First-principles data

When Co3Rh2PtNi2 (Cm) is calculated with DFT-PBEsol, the unit cell volume is 191.8 Å³ and the number of formula units Z is 2.
We ran DFT-PBEsol on Zn2PtAg (Pmmm) and found that its unit cell volume is 58.35 Å³, its number of atoms in the cell is 4 and its volume per atom is 14.59 Å³.
When Ga4PN2Sb (P-4m2) is calculated with r2SCAN-L, the cell volume V is 138.4 Å³ and the number of atoms in the cell is 8.
We ran DFT-r2SCAN on TaNb3Ir8 (P1) and found that its unit-cell volume is 184.5 Å³ and its number of formula units Z is 1.
We ran DFT-r2SCAN on FeSi3 (Pm-3m) and found that its unit cell volume is 158.5 Å³, its number of formula units Z is 3 and its volume per atom is 13.21 Å³.
When Li2AlCoO4 (P2/m) is calculated with N12, the unit cell volume (Z = 1) is 62.59 Å³.
We ran optB86b-vdW on WMoN2 (Pmm2) and found that its cell volume V is 40.65 Å³, its number of formula units Z is 1 and its volume per atom is 10.16 Å³.
We ran DFT-r2SCAN on AgCoSn (I4/mmm) (remark: doubtful) and found that its unit cell volume (12 atoms) is 209.2 Å³.
When B11 TiAg (P4/nmm) is calculated with vdW-DF-cx, the unit cell volume is 66.76 Å³ and the number of formula units Z is 2.
We ran DFT-r2SCAN on LuMn3B2 (P6/mmm) and found that its unit cell volume (6 atoms) is 71.70 Å³.
We ran DFT-r2SCAN on zinc iodide (ZnI2) (P1) and found that its cell volume V (12 atoms) is 455.0 Å³ and its volume per atom is 37.92 Å³.
We ran DFT-r2SCAN on Ga4C2SSe (I-4) and found that its unit cell volume is 262.8 Å³, its number of formula units Z is 2 and its volume per atom is 16.43 Å³.